Crystal, Space group, Case, Functional, Result, observed
Th₂Ge, I4/mcm, "(101) facet, terminated by Th over Ge", DFT (r2SCAN), out-of-plane displacement of outer thorium atoms (positive away from the slab centre) -0.19 Å, -
Sc₅Te₈, C2/m, "neutral tellurium-site vacancy (site 2 of 3), 26-atom cell", DFT (PBEsol), DOS within ~0.4 eV of EF 0.137 states/eV per atom, -
TiAl3, -, "(111) film, about 11 Å thick, with Co for the outermost Al", PBEsol+DMFT, maximum dynamically screened moment of a d shell in the paramagnetic state 0.339 μ_B; highest instantaneous on-site magnetic moment of the d electrons 1.687 μ_B; quasiparticle mass enhancement factor m*/mb 1.394, -
PtSnS, Pca21, at 600 K, DFT (r2SCAN), cubic anharmonic force as a percentage of the harmonic force at classical thermal displacements 20; four-phonon scattering as a percentage of all scattering of heat-carrying phonons 10; percentage contribution of tunneling to thermal conductivity 1, -
Ta3TiMo2Pt2, I4mm, -, DFT (r2SCAN), unit cell dimension a 4.602 Å; cell parameter along the c axis 12.40 Å; ρ_calc 14.83 g/cm^3; mean nearest-neighbor separation 2.758 Å, -
CuAlS2, P63/mmc, +1.2% uniaxial strain along [11-20], r2SCAN+D3(BJ)-ATM, "minimum optical phonon frequency ω_min at the Γ point (imaginary modes negative) 22.88 cm-1; relative permittivity εr (electronic contribution, averaged over directions) 6.275; static refractive index n(0) averaged over directions 2.505", "unstrained CuAlS2 (chalcopyrite, I-42d): refractive index = 2.4"
α-lead orthovanadate, C2, -, DFT (r2SCAN), me* at 10° from the (100) plane normal 1.2 m_e; effective mass of electrons along the crystallographic b axis 2.9 m_e; effective electron mass at 10° to the c direction 11 m_e, -
K₃ReO₂(CN)₄, P1̄, -, DFT (r2SCAN), static dielectric constant 5.1, -